First-principles data

With r²SCAN, we obtain for NiCo$_{8}$ [I4/mmm] a volumetric mass density of 9.05 g cm⁻³, a crystal binding energy relative to isolated atoms of 4.68 eV per atom and a total density of states (TDOS) at E$_{F}$ of 0.73 per eV per atom. With r²SCAN, we obtain for CuTa$_{2}$As$_{4}$ [P$\bar{4}$m2] a volumetric mass density of 9.890 g cm⁻³, a mean nearest-neighbour (NN) spacing of 2.535 Å, a lattice constant a of 3.671 Å, a cell parameter along the c axis of 9.034 Å and a ⟨d⟩ from the Ta site to its 10 NNs of 2.818 Å. With r²SCAN, we obtain for GaAgSr$_{6}$ [I4/mmm] a volumetric mass density of 3.47 g cm⁻³. With r2SCAN+rVV10, we obtain for PtMgSc$_{3}$P$_{5}$ [Cmcm] a volumetric mass density of 4.60 g cm⁻³, a decomposition energy (negative if stable) of 93 meV per atom, a crystal binding energy relative to isolated atoms of 5.09 eV per atom and a total density of states (TDOS) at E$_{F}$ of 0.15 per eV per atom. With r²SCAN, we obtain for Ag$_{2}$FeLa$_{8}$ [C2/m] a volumetric mass density of 6.69 g cm⁻³. With r²SCAN, we obtain for ScGeNbO6 [Pbcn] a volumetric mass density of 5.24 g cm⁻³, a decomposition energy (negative if stable) of 53 meV per atom and a crystal binding energy relative to isolated atoms of 6.28 eV per atom. Calculations on Au$_{2}$RuCo [I$\bar{4}$m2] with r²SCAN yield a volumetric mass density of 15.01 g cm⁻³, a mean nearest-neighbour (NN) spacing of 2.762 Å, a lattice constant a of 4.023 Å, a cell parameter along the c axis of 7.571 Å and a ⟨d⟩ from the Co site to its 12 NNs of 2.790 Å. With r²SCAN, we obtain for Sn$_{2}$O$_{9}$P$_{2}$ [C2/m] a volumetric mass density of 4.58 g cm⁻³, a decomposition energy (negative if stable) of 13 meV per atom and a crystal binding energy relative to isolated atoms of 5.13 eV per atom. Calculations on Zr$_{2}$Y$_{2}$S$_{7}$ [Imm2] with r²SCAN (remark: elastically unstable) yield a volumetric mass density of 4.44 g cm⁻³. With r²SCAN, we obtain for Al2O3 [Pna21] a volumetric mass density of 3.77 g cm⁻³, a decomposition energy (negative if stable) of 25 meV per atom and a crystal binding energy relative to isolated atoms of 6.42 eV per atom. Experiment gives it a density of 3.72 g/cm³ (κ). Experiment gives Al2O3 (phase not stated) a cohesive energy of 728.32 kcal/mol (0 K). With r2SCAN+rVV10, we obtain for As$_{2}$O$_{3}$ [Pccn] a volumetric mass density of 4.34 g cm⁻³, a decomposition energy (negative if stable) of 53 meV per atom and a crystal binding energy relative to isolated atoms of 4.15 eV per atom. Measurements on As2O3 (phase not stated) find a density of 3860 kg/m³, or 3.86 g/cm³ (293 K) and a cohesive energy of 4.16 eV per atom (heats of formation). With r2SCAN+rVV10, we obtain for PdNaCsP$_{2}$ [Cmcm] a volumetric mass density of 4.34 g cm⁻³, a decomposition energy (negative if stable) of 7 meV per atom and a crystal binding energy relative to isolated atoms of 3.31 eV per atom. Calculations on silicon boron strontium oxide glass (B/(Si+B+Sr) = 0.36, Sr/(Si+B+Sr) = 0.12) with r2SCAN+rVV10 (remark: a learned potential made the glass) yield a gravimetric density of 2.471 g cm⁻³, a Young modulus of 47.658 GPa, an average cation coordination of 4.009, an avg. bond length of 1.757 Å and a formation energy per atom (E$_{form}$) of -2.864 eV per atom. Calculations on GeSiB$_{23}$As$_{23}$ [Cm] with r2SCAN+rVV10 yield a volumetric mass density of 5.16 g cm⁻³ and a crystal binding energy relative to isolated atoms of 4.76 eV per atom. Calculations on amorphous Si21Sb15Te64 with r2SCAN+rVV10 (remark: a learned potential made the glass) yield a specific mass of 4.92 g cm⁻³. Calculations on Ru$_{2}$Y$_{2}$La [P4/mbm] with r²SCAN yield a volumetric mass density of 7.50 g cm⁻³.